DFT results

Within r2SCAN, triclinic Ag9AlS6 (silver aluminum sulfide) [P1, #1] is found to have an electric field gradient (EFG) Vzz at aluminum nuclei of 0.84 ×10²¹ V/m², an EFG asymmetry parameter η at the Al site of 0.35, an unsigned quadrupole coupling constant (QCC) of Al of 2.99 MHz and a highest NQR transition frequency for Al of 0.876 MHz.
shandite Co3InSnS2 was studied in r2SCAN, where its electric field gradient (EFG) Vzz at cobalt nuclei equals 2.91 ×10²¹ V/m², its EFG asymmetry parameter η at the Co site equals 0.15, its unsigned quadrupole coupling constant (QCC) of Co equals 29.5 MHz, its highest NQR transition frequency for Co equals 6.31 MHz, its electric field gradient (EFG) Vzz at indium nuclei equals 25.0 ×10²¹ V/m² and its EFG asymmetry parameter η at the In site equals 0.00.
monoclinic Ra2VBr6 (radium vanadium bromide) [P2_1/c, #14] was studied in r2SCAN+U+rVV10, where its electric field gradient (EFG) Vzz at radium nuclei equals 7.09 ×10²¹ V/m², its EFG asymmetry parameter η at the Ra site equals 0.74, its electric field gradient (EFG) Vzz at vanadium nuclei equals 1.01 ×10²¹ V/m², its EFG asymmetry parameter η at the V site equals 0.78, its unsigned quadrupole coupling constant (QCC) of V equals 1.27 MHz and its highest NQR transition frequency for V equals 0.254 MHz.
CsBa2SnS4Cl [P21/c] was studied in r2SCAN+rVV10, where its electric field gradient (EFG) Vzz at chlorine nuclei equals -0.97 ×10²¹ V/m², its EFG asymmetry parameter η at the Cl site equals 0.40, its unsigned quadrupole coupling constant (QCC) of Cl equals 1.93 MHz and its highest NQR transition frequency for Cl equals 0.988 MHz.
Within r2SCAN, tetragonal intermetallic MgTaCo2 [P4/mmm, #123] is found to have an electric field gradient (EFG) Vzz at magnesium nuclei of -0.87 ×10²¹ V/m², an EFG asymmetry parameter η at the Mg site of 0.00, an unsigned quadrupole coupling constant (QCC) of Mg of 4.20 MHz, a highest NQR transition frequency for Mg of 1.26 MHz, an electric field gradient (EFG) Vzz at tantalum nuclei of 10.5 ×10²¹ V/m² and an EFG asymmetry parameter η at the Ta site of 0.00.
La3Ni2Si4 [C2/m] was studied in r2SCAN, where its electric field gradient (EFG) Vzz at nickel nuclei equals 3.65 ×10²¹ V/m², its EFG asymmetry parameter η at the Ni site equals 0.20, its unsigned quadrupole coupling constant (QCC) of Ni equals 14.3 MHz and its highest NQR transition frequency for Ni equals 7.19 MHz.
orthorhombic intermetallic Nb2NiRh3 [Cmmm, #65] was studied in r2SCAN, where its electric field gradient (EFG) Vzz at niobium nuclei equals -1.07 ×10²¹ V/m², its EFG asymmetry parameter η at the Nb site equals 0.44, its unsigned quadrupole coupling constant (QCC) of Nb equals 8.28 MHz, its highest NQR transition frequency for Nb equals 1.36 MHz, its electric field gradient (EFG) Vzz at nickel nuclei equals -2.14 ×10²¹ V/m² and its EFG asymmetry parameter η at the Ni site equals 0.43.
Within r2SCAN+U, MgCrSi4O10 [P4/ncc] is found to have an electric field gradient (EFG) Vzz at magnesium nuclei of 0.67 ×10²¹ V/m², an EFG asymmetry parameter η at the Mg site of 0.00, an unsigned quadrupole coupling constant (QCC) of Mg of 3.23 MHz, a highest NQR transition frequency for Mg of 0.970 MHz, an electric field gradient (EFG) Vzz at chromium nuclei of 4.51 ×10²¹ V/m² and an EFG asymmetry parameter η at the Cr site of 0.00.
rhombohedral intermetallic VNiIr2 [R-3m, #166] was studied in r2SCAN, where its electric field gradient (EFG) Vzz at nickel nuclei equals -1.15 ×10²¹ V/m², its unsigned quadrupole coupling constant (QCC) of Ni equals 4.51 MHz and its highest NQR transition frequency for Ni equals 2.27 MHz.
Within r2SCAN, orthorhombic intermetallic Ca2PdPtSn4 [Amm2, #38] is found to have an electric field gradient (EFG) Vzz at palladium nuclei of -1.84 ×10²¹ V/m², an unsigned quadrupole coupling constant (QCC) of Pd of 29.3 MHz and a highest NQR transition frequency for Pd of 8.44 MHz.
Within r2SCAN, orthorhombic intermetallic La2Ni4Zn5 [Fmmm, #69] is found to have an electric field gradient (EFG) Vzz at lanthanum nuclei of 10.8 ×10²¹ V/m², an EFG asymmetry parameter η at the La site of 0.43, an unsigned quadrupole coupling constant (QCC) of La of 54.0 MHz, a highest NQR transition frequency for La of 11.3 MHz, an electric field gradient (EFG) Vzz at nickel nuclei of -1.46 ×10²¹ V/m² and an EFG asymmetry parameter η at the Ni site of 0.48.
rhombohedral intermetallic Y2Ru3Pt [R-3m, #166] was studied in r2SCAN, where its electric field gradient (EFG) Vzz at yttrium nuclei equals -0.82 ×10²¹ V/m², its EFG asymmetry parameter η at the Y site equals 0.00, its electric field gradient (EFG) Vzz at ruthenium nuclei equals 4.50 ×10²¹ V/m², its unsigned quadrupole coupling constant (QCC) of Ru equals 50.1 MHz and its highest NQR transition frequency for Ru equals 13.6 MHz.
Within r2SCAN, orthorhombic ScHf2NiCu2Al3 [Amm2, #38] is found to have an electric field gradient (EFG) Vzz at copper nuclei of -3.57 ×10²¹ V/m², an EFG asymmetry parameter η at the Cu site of 0.48, an unsigned quadrupole coupling constant (QCC) of Cu of 19.0 MHz and a highest NQR transition frequency for Cu of 9.84 MHz.
trigonal SrCaCoF6 (strontium calcium cobalt fluoride) [P-31c, #163] was studied in r2SCAN+U, where its electric field gradient (EFG) Vzz at strontium nuclei equals -0.41 ×10²¹ V/m², its EFG asymmetry parameter η at the Sr site equals 0.00, its unsigned quadrupole coupling constant (QCC) of Sr equals 3.01 MHz, its highest NQR transition frequency for Sr equals 0.502 MHz, its electric field gradient (EFG) Vzz at calcium nuclei equals 2.58 ×10²¹ V/m² and its EFG asymmetry parameter η at the Ca site equals 0.00.
Within r2SCAN+U, tetragonal CsNa2CrO4 (cesium sodium chromium oxide) [I-42m, #121] is found to have an electric field gradient (EFG) Vzz at cesium nuclei of -3.40 ×10²¹ V/m², an EFG asymmetry parameter η at the Cs site of 0.00, an unsigned quadrupole coupling constant (QCC) of Cs of 0.282 MHz, a highest NQR transition frequency for Cs of 0.060 MHz, an electric field gradient (EFG) Vzz at sodium nuclei of 1.64 ×10²¹ V/m² and an EFG asymmetry parameter η at the Na site of 0.00.
Within r2SCAN+U+rVV10, cubic C3H3LiMnO6 [P2_13, #198] is found to have an electric field gradient (EFG) Vzz at lithium nuclei of -0.009 ×10²¹ V/m², an EFG asymmetry parameter η at the Li site of 0.00, an unsigned quadrupole coupling constant (QCC) of Li of 0.0084 MHz, a highest NQR transition frequency for Li of 0.0042 MHz, an electric field gradient (EFG) Vzz at manganese nuclei of 1.71 ×10²¹ V/m² and an EFG asymmetry parameter η at the Mn site of 0.00.
rhombohedral intermetallic Ta6GaAl [R-3, #148] was studied in r2SCAN, where its electric field gradient (EFG) Vzz at tantalum nuclei equals 18.5 ×10²¹ V/m², its EFG asymmetry parameter η at the Ta site equals 0.54, its unsigned quadrupole coupling constant (QCC) of Ta equals 1420 MHz, its highest NQR transition frequency for Ta equals 295 MHz, its electric field gradient (EFG) Vzz at gallium nuclei equals -0.77 ×10²¹ V/m² and its EFG asymmetry parameter η at the Ga site equals 0.00.
Within r2SCAN, triclinic intermetallic Ni2Pd5Au2 [P-1, #2] is found to have an electric field gradient (EFG) Vzz at nickel nuclei of -1.43 ×10²¹ V/m², an unsigned quadrupole coupling constant (QCC) of Ni of 5.60 MHz and a highest NQR transition frequency for Ni of 3.11 MHz.
monoclinic SnWF5 (tin tungsten fluoride) [C2/c, #15] was studied in r2SCAN+U, where its electric field gradient (EFG) Vzz at tin nuclei equals -15.2 ×10²¹ V/m², its EFG asymmetry parameter η at the Sn site equals 0.63, its electric field gradient (EFG) Vzz at tungsten nuclei equals -10.1 ×10²¹ V/m² and its EFG asymmetry parameter η at the W site equals 0.45.
monoclinic C5H4MgN2O5 [P2_1, #4] was studied in r2SCAN+rVV10, where its electric field gradient (EFG) Vzz at magnesium nuclei equals 0.74 ×10²¹ V/m², its EFG asymmetry parameter η at the Mg site equals 0.47, its unsigned quadrupole coupling constant (QCC) of Mg equals 3.54 MHz and its highest NQR transition frequency for Mg equals 1.02 MHz.
Within r2SCAN+rVV10, trigonal RbGaHfBr6 (rubidium gallium hafnium bromide) [P-31c, #163] is found to have an electric field gradient (EFG) Vzz at bromine nuclei of 13.3 ×10²¹ V/m², an EFG asymmetry parameter η at the Br site of 0.63, an unsigned quadrupole coupling constant (QCC) of Br of 99.6 MHz and a highest NQR transition frequency for Br of 53.0 MHz.
Within r2SCAN+rVV10, Ba2SiSe2S2 [P21/m] is found to have an electric field gradient (EFG) Vzz at silicon nuclei of -1.10 ×10²¹ V/m², an EFG asymmetry parameter η at the Si site of 0.97, an electric field gradient (EFG) Vzz at sulfur nuclei of 9.34 ×10²¹ V/m², an EFG asymmetry parameter η at the S site of 0.06, an unsigned quadrupole coupling constant (QCC) of S of 15.7 MHz and a highest NQR transition frequency for S of 7.84 MHz.
Within r2SCAN, NbVW6 [P4/mmm] is found to have an electric field gradient (EFG) Vzz at niobium nuclei of 0.82 ×10²¹ V/m², an EFG asymmetry parameter η at the Nb site of 0.00, an unsigned quadrupole coupling constant (QCC) of Nb of 6.31 MHz, a highest NQR transition frequency for Nb of 1.05 MHz, an electric field gradient (EFG) Vzz at vanadium nuclei of -0.39 ×10²¹ V/m² and an EFG asymmetry parameter η at the V site of 0.00.
tetragonal SrRuPdAs2 (strontium ruthenium palladium arsenide) [I-4m2, #119] was studied in r2SCAN, where its electric field gradient (EFG) Vzz at strontium nuclei equals -1.84 ×10²¹ V/m², its EFG asymmetry parameter η at the Sr site equals 0.00, its unsigned quadrupole coupling constant (QCC) of Sr equals 13.6 MHz, its highest NQR transition frequency for Sr equals 2.27 MHz, its electric field gradient (EFG) Vzz at ruthenium nuclei equals -1.99 ×10²¹ V/m² and its EFG asymmetry parameter η at the Ru site equals 0.00.